Computed values

Ga$_{2}$ZnTe$_{3}$Se (space group P1), p-type carriers by r²SCAN + SOC -> absolute Seebeck coefficient S(T = 600 K) at doping level N = 1e+18 cm⁻³ 543 μV/K, absolute Seebeck coefficient S(T = 600 K) at doping level N = 1e+19 cm⁻³ 350 μV/K, absolute Seebeck coefficient S(T = 600 K) at doping level N = 1e+20 cm⁻³ 188 μV/K, absolute Seebeck coefficient S(T = 600 K) at doping level N = 1e+21 cm⁻³ 80 μV/K
Rh$_{4}$CrTi$_{5}$ (space group P4/mmm) by GGA-PBEsol -> volume per atom 14.2 A^3/atom
TaICl3 (space group Immm) by r²SCAN -> r2SCAN band gap without spin-orbit coupling 1.46 eV
MoSrO$_{4}$ (space group Cmcm) by r²SCAN -> stiffness coefficient c$_{44}$ 24.1 GPa, stiffness coefficient c$_{55}$ 5.4 GPa, stiffness coefficient c$_{66}$ 6.2 GPa
YKSiS$_{4}$ (space group P2$_{1}$) by r²SCAN -> average net Bader charge per K atom 0.86 e, average net Bader charge per Y atom 2.06 e, average net Bader charge per Si atom 2.72 e, average net Bader charge per S atom -1.41 e
ordered Al$_{0.5}$Ga$_{0.5}$Sb$_{0.25}$As$_{0.75}$ (space group Pmm2), (001) in-plane biaxial strain of -0.75% by r²SCAN-L -> volume per atom 24.2 A^3/atom
Ir$_{3}$MgLa$_{2}$Sb$_{4}$ (space group P$\bar{4}$m2) by r²SCAN -> ρλ figure of merit along the worst transport axis 39.1 ×10⁻¹⁶ Ω m²
Sn$_{2}$Ir$_{2}$Cu (space group C2/m) by GGA-PBEsol -> N(E) within ~0.4 eV of E$_{F}$ 0.508 states/eV per atom, highest Γ-point phonon frequency of the simulation cell 210.4 1/cm
Cu$_{14}$Tl$_{5}$Se$_{10}$ (space group C2/m) by r²SCAN+rVV10 -> bulk modulus K 50 GPa
BaAu10Pb (space group Pmmm) by r²SCAN -> E$_{form}$ -0.25 eV atom⁻¹
MnPr$_{2}$BaS$_{5}$(001) (space group I4/mcm), terminated by a half layer of BaMn over 2 S by r²SCAN -> outward displacement of the outermost Ba atoms relative to the slab centre -0.50 Å, outward displacement of the outermost Mn atoms relative to the slab centre -0.49 Å
RbLiCe₂Se₄ (space group #63) by r²SCAN+rVV10 -> ΔE$_{hull}$ 0.0 meV atom⁻¹, cohesive energy of the solid 4.72 eV atom⁻¹, density 4.89 g/cm^3